Calculated properties

Compound	Symmetry	Method	Result
monoclinic Na₂TlRuCl₈	P2/m	r2SCAN+rVV10	magnitude of the spin contribution to the ruthenium magnetic moment in the presence of SOC 0.72 μ_B
cubic Yb₄As₃	-	r2SCAN+rVV10	magnitude of the spin contribution to the ytterbium magnetic moment in the presence of SOC 0.13 μ_B; spin contribution to the total magnetic moment with SOC 0.50 μB per formula unit
monoclinic C₆H₁₈Cl₄P₂W	P2₁/c	r2SCAN+rVV10	magnitude of the spin contribution to the tungsten magnetic moment in the presence of SOC 1.04 μ_B
orthorhombic CsCo₂PaO₆	Cmcm	r2SCAN+U	magnitude of the spin contribution to the cobalt magnetic moment in the presence of SOC 2.76 μ_B; magnitude of the spin contribution to the oxygen magnetic moment in the presence of SOC 0.23 μ_B
SrCrTeO6	P-31c	r²SCAN	magnitude of the spin contribution to the chromium magnetic moment in the presence of SOC 1.64 μ_B
monoclinic Tl₃Mn₂HfTe₆	C2/m	r2SCAN+rVV10	magnitude of the spin contribution to the manganese magnetic moment in the presence of SOC 4.37 μ_B; spin contribution to the total magnetic moment with SOC 9.28 μB per formula unit
Ca2NiTeO6	P21/c	r2SCAN+U	magnitude of the spin contribution to the nickel magnetic moment in the presence of SOC 1.71 μ_B
Ca3PaPu2N6	C2/m	r²SCAN	magnitude of the spin contribution to the plutonium magnetic moment in the presence of SOC 3.81 μ_B; spin contribution to the total magnetic moment with SOC 8.69 μB per formula unit